Pd₃PtS₄ (#84)
functional: DFT-r2SCAN
electrons per atom (filled shells, Pd 4d): 8.9
band centre from the valence band top (filled shells, Pd 4d): -2.63 eV
electrons per atom (filled shells, Pt 5d): 8.6
band centre from the valence band top (filled shells, Pt 5d): -2.84 eV
electrons per atom (filled shells, S 3p): 4.4
band centre from the valence band top (filled shells, S 3p): -4.07 eV

Sc₃Ir₂Ga₉ (#71)
functional: DFT-r2SCAN
electrons per atom (filled shells, Sc 3d): 1.9
band centre from the Fermi level (filled shells, Sc 3d): -2.37 eV
electrons per atom (filled shells, Ir 5d): 8.1
band centre from the Fermi level (filled shells, Ir 5d): -3.33 eV
electrons per atom (filled shells, Ga 4s): 1.0
band centre from the Fermi level (filled shells, Ga 4s): -7.75 eV